First-principles data

Compound; Space group; Functional; Result
TlBrF; Pm; r²SCAN; "volume of the conventional unit cell 154.3 Å³; number of atoms in the cell 6"
Li4CrSi5N10; Cm; r²SCAN; "cell volume V 392.8 Å³; number of atoms in the cell 40"
NbSbCl; P3m1; vdW-DF-cx; "conventional cell volume 66.83 Å³; number of formula units Z 1; volume per atom 22.28 Å³"
Zr6TiV3Ag2; I4mm; SevenNet-l3i5 (machine-learned potential); "unit cell volume 460.7 Å³; number of formula units Z 2"
TlBi4In7S18; Pm; HSE06+D3; cell volume (30 atoms) 676.8 Å³
InTa3O9; P21/m; HSE06; "unit cell volume 320.8 Å³; number of formula units Z 2"
beta′-MgAg; -; PBE+D3; "cell volume V 34.94 Å³; number of atoms in the cell 2"
Al2Ge5O13; P-1; r2SCAN+rVV10; "cell volume 359.2 Å³; number of formula units Z 2; volume per atom 8.980 Å³"
Fe3CoPtNi; P3m1; EAM (force field); cell volume V (Z = 1) 68.74 Å³
LiVPtCd; F-43m; optB88-vdW; "unit-cell volume (16 atoms) 246.3 Å³; volume per atom 15.39 Å³"
Ga3PAs2; Cm; PBEsol; "volume of the unit cell 522.4 Å³; number of formula units Z 4"
ScZr3; P4/mmm; PBEsol; conventional cell volume (Z = 1) 89.85 Å³
Sc4MnNi; F-43m; r²SCAN; cell volume V (Z = 16) 1945 Å³
Ni7Ge3Si; P-6m2; SevenNet-l3i5 (machine-learned potential); "volume of the conventional unit cell 133.7 Å³; number of atoms in the cell 11; volume per atom 12.15 Å³"
Ba4CoCuO6; C2/m; r2SCAN+rVV10; "unit cell volume 411.6 Å³; number of formula units Z 2"
barium molybdate(VI); P2_1/m; PBEsol; "unit cell volume 202.8 Å³; number of formula units Z 2; volume per atom 16.90 Å³"
CdSnZn2Te4; I-4; PBEsol; "volume of the unit cell 530.8 Å³; number of formula units Z 2"
CuAlO2; P4mm; MACE-MPA-0 (machine-learned potential); cell volume V (Z = 1) 46.34 Å³
Sr2AlVO6; P4/mmm; PBEsol; "unit cell volume 109.4 Å³; number of atoms in the cell 10; volume per atom 10.94 Å³"
B3As2Sb; Imm2; MACE-MPA-0 (machine-learned potential); "volume of the conventional unit cell 182.8 Å³; number of formula units Z 2"
PdPt3O2Cl4; C2/m; HSE06; "unit cell volume 414.9 Å³; number of atoms in the cell 20; volume per atom 20.74 Å³"
Pt5PbP; P4/mmm; r2SCAN+rVV10; "unit cell volume 113.7 Å³; number of formula units Z 1"
Sc2Ru6BC; Fm-3m; r²SCAN; volume of the unit cell (Z = 4) 542.8 Å³
GaAl2BN4; P2_1; r²SCAN; "volume of the conventional unit cell (Z = 2) 158.1 Å³; volume per atom 9.880 Å³"